Q: What does r2SCAN give for Sr2FeTcO6 (space group C2/m)?
A: The net moment is 0.30 μB per atom.

Q: What does r²SCAN+rVV10 give for K2BaSbH (space group P4/mmm)?
A: The net moment is 0.00 μB per atom.

Task: estimate the r2SCAN result for orthorhombic HgRbF4 (space group Cmmm).
Answer: net moment 0.00 μB per atom

Task: estimate the r²SCAN+rVV10 result for hexagonal MgPbCaCl6 (space group P-6).
Answer: net moment 0.00 μB per atom